Simulation summary

- triclinic As2Se3 [P-1], Sn atom occupying an As lattice site, 2i site at (0.06, 0.13, 0.16), under the growth conditions most favorable for the defect: r2SCAN+rVV10 with HSE06 band edges formation energy (charge +1, Fermi level at VBM) 1.32 eV, formation energy (charge 0, Fermi level at VBM) 1.03 eV, formation energy (charge -1, Fermi level at VBM) 1.57 eV
- Zr6TiAs2 [P-62m]: r²SCAN ω_p 1.57 eV, square root of the mean-square Fermi velocity 2.04 ×10⁵ m/s, figure of merit ρ_0λ 49.9 ×10⁻¹⁶ Ω m², plasma frequency along the direction where it is lowest 1.49 eV, highest plasma frequency ω_p in any direction 1.72 eV, product of resistivity and electron mean free path along the most favourable axis 37.8 ×10⁻¹⁶ Ω m²
- AgInTeSe [Cc], electrons: HSE06 + SOC thermoelectric power at room temperature and a carrier density of 1e+18 cm⁻³ -192 uV/K, thermoelectric power at room temperature and a carrier density of 1e+19 cm⁻³ -63 uV/K
- monoclinic Ba2O6SrTc [P21/c]: r²SCAN magnetic polarization J 0.075 T, spin polarization P at the Fermi energy 100 %
- tetragonal Ge3InLa2Pt4 [P-4m2]: r²SCAN density of electronic states at ε_F 0.52 per eV per atom
- trigonal AlNi2Sn2 [P-3m1]: LDA (remark: doubtful: it includes the strain energy of another functional's geometry) heat of formation -0.27 eV atom⁻¹
- BaFeRhO6 [P312], at 1.5 GPa: r2SCAN-L (remark: doubtful) largest on-site spin moment 2.041 μB
- tetragonal Ir2MnMo [P4/mmm], Ir-193 Mossbauer data: r²SCAN Ir isomer shift δ (vs. Ir metal) 0.98 mm/s